Calculated properties

According to r2SCAN, triclinic AsZn (#2) has a mean vibrational frequency of 148 cm⁻¹, a Debye temperature Θ$_{D}$ based on the mean phonon frequency ⟨ω⟩ of 284 K, a maximum phonon gap width Δω$_{max}$ of 0 cm⁻¹, an E$_{ZPE}$ of 27.5 meV per atom and a heat capacity per unit mass at constant volume and 298 K of 0.338 J g⁻¹ K⁻¹. According to r2SCAN+rVV10, Ag2S (P21212) has an average Ag vibrational frequency ω$_{av}$ of 89 cm⁻¹ and an average S vibrational frequency ω$_{av}$ of 223 cm⁻¹.